Computed values

r2SCAN gives Sr₃WCr₂MnCu₂ (No. 156) a cell volume V (9 atoms) of 226.9 Å³.